First-principles data

VTe$_2$ [P$\bar{6}$m2, no. 187] by optB88-vdW+U (remark: other calculations of this phase find no net moment) => magnetic moment 1.30 μB/formula unit
CaCu5-type YCo$_5$ by r2SCAN+rVV10 (remark: doubtful: the cells may be in different spin or electronic states, so their differences needn't come from the stated change) => magnetic moment 7.71 μB/formula unit
Cr$_2$Si$_5$O$_{12}$ [P$\bar{1}$, no. 2] by r2SCAN+U => magnetic moment 0.00 μB/formula unit
VNbO$_4$ [P$\bar{4}$2$_1$m, no. 113] by PW91 (remark: other calculations of this phase find no net moment) => magnetic moment 2.00 μB/formula unit
LiMn2CuAs2 [P42/nmc] by r2SCAN => magnetic moment 0.00 μB/formula unit
TmRh3B2 [P6/mmm] by r2SCAN (remark: 4f moments left out) => magnetic moment 0.00 μB/formula unit
K$_2$GaNpCl$_6$ [R3, no. 146] by r2SCAN+rVV10 => magnetic moment 4.0 μB/formula unit
Mo$_2$B$_7$ [P$\bar{3}$m1, no. 164] by r2SCAN => magnetic moment 0.00 μB/formula unit
Ca$_2$Sc$_2$O$_5$ [Pnma, no. 62] by r2SCAN => magnetic moment 0.00 μB/formula unit
In$_2$GeTe [I$\bar{4}$2d, no. 122] by PBEsol => magnetic moment 0.00 μB/formula unit
RuCo$_5$ [P$\bar{3}$m1, no. 164] by LDA (remark: another spin order may be lower) => magnetic moment 7.53 μB/formula unit
Mg$_2$Zn$_2$As$_2$Te [R$\bar{3}$m, no. 166] by HSE06+D3 => magnetic moment 0.00 μB/formula unit
Ni$_5$Al$_6$ [P$\bar{3}$m1, no. 164] by r2SCAN => magnetic moment 0.00 μB/formula unit
LaAcGa$_2$O$_6$ [R32, no. 155] by r2SCAN => magnetic moment 0.00 μB/formula unit
HoPdSb [P6$_3$mc, no. 186] by r2SCAN (remark: 4f moments left out) => magnetic moment 0.00 μB/formula unit
BaTaO$_3$ [Pm$\bar{3}$m, no. 221] by r2SCANh => magnetic moment 0.33 μB/formula unit
ZnSO$_3$ [Pnma, no. 62] by r2SCAN => magnetic moment 0.00 μB/formula unit
MnAuSb [F$\bar{4}$3m, no. 216] by r2SCAN => magnetic moment 3.8 μB/formula unit
MnCuP [Pnma, no. 62] by optB86b-vdW (remark: other calculations of this phase find no net moment) => magnetic moment 1.14 μB/formula unit
NiAs-type CuSn by r2SCAN => magnetic moment 0.00 μB/formula unit
SrMgCdP$_2$ [P3m1, no. 156] by r2SCANh => magnetic moment 0.00 μB/formula unit
SrSiB2O6 [Ama2] by PBE => magnetic moment 0.00 μB/formula unit
TiCuGa [P63/mmc] by r2SCAN+rVV10 => magnetic moment 0.00 μB/formula unit
δ-TiH$_2$ by r2SCAN => magnetic moment 0.25 μB/formula unit
YPt2B2C [I4/mmm] by r2SCAN => magnetic moment 0.00 μB/formula unit
Rb$_4$CuPBr$_3$ [P$\bar{6}$m2, no. 187] by RPBE => magnetic moment 0.00 μB/formula unit
Cs$_3$Mg$_2$PuCl$_9$ [P$\bar{3}$m1, no. 164] by r2SCAN+rVV10 => magnetic moment 6.0 μB/formula unit
Tl$_2$GaGe$_3$SiBO$_{12}$ [I$\bar{4}$, no. 82] by r2SCAN => magnetic moment 0.00 μB/formula unit
Tl$_2$NiCoCl$_6$ [P4/mmm, no. 123] by r2SCAN+U+rVV10 => magnetic moment 0.00 μB/formula unit
CaBi$_5$ [P$\bar{3}$m1, no. 164] by r2SCAN => magnetic moment 0.00 μB/formula unit
Mg$_3$Ni$_{20}$B$_6$ [Fm$\bar{3}$m, no. 225] by r2SCAN => magnetic moment 0.00 μB/formula unit
Li$_2$CuSi$_2$ [I4$_1$/amd, no. 141] by PBEsol => magnetic moment 0.00 μB/formula unit